First-principles data

ordered Ba₀.₅Ca₀.₅TaO₃ (#123) by r²SCAN → density of electronic states g(E) within roughly 0.2 eV on either side of the Fermi level 0.241 states/eV per atom
α-Na₃PO₄ by r²SCAN → root-mean-square displacement of Na along one axis at 0 K 0.067 Å, root-mean-square displacement of P along one axis at 0 K 0.043 Å, root-mean-square displacement of O along one axis at 0 K 0.064 Å
TiO₂(101) [I4₁/amd] covered by Cu₆Sn₅(100) [C2/c] by r2SCAN+rVV10 → shortest interatomic distance across the interface 1.94 Å, interface dipole potential step ΔV -0.60 eV
Mg-Zn-In compound Mg₈Zn₂In (#12) by r²SCAN → Im ε_inter at ħω = 3 eV 5.4, Im ε_inter at ħω = 5 eV 1.0
4H-SnS₂ (#186), Nb atom occupying a Sn lattice site by r2SCAN+rVV10 with HSE06 band edges → zero-phonon line (ZPL) for hole capture at q = 0 1.22 eV, relaxation energy for hole capture in charge state 0 0.29 eV, average vibrational quantum for hole capture by a center of charge 0 25 meV, lower bound on the Huang–Rhys factor S for hole capture in charge state 0 11.8, classical hole capture barrier from the configuration coordinate diagram (initial charge 0) 0.73 eV, emission peak energy for radiative hole capture in charge state 0 0.92 eV
potassium barium ruthenium oxide K₂BaRuO₄ (#119) by r²SCAN → E_above_hull 52 meV/atom, crystal binding energy relative to isolated atoms 4.44 eV atom⁻¹, mass per unit volume 4.53 g/cm3
Ba-Pt-Zn compound Ba₂PtZn₃ (#69) by r²SCAN → abs. cross section per particle volume (small sphere in water, 400–700 nm) 31 μm²/μm³, abs. cross section per particle volume (small sphere in water, 700–1350 nm) 6.9 μm²/μm³
Mg-Au-Sn compound Mg₆AuSn (#123) by r²SCAN (remark: metallic, and in good metals electrons carry most of the heat) → bulk-to-shear modulus ratio 2.04, longitudinal sound velocity 4.40 km s⁻¹, transverse wave speed cT 2.40 km s⁻¹, average sound velocity 2.67 km s⁻¹, Debye temperature (ΘD) 291 K, κ_min 0.68 W m-1 K-1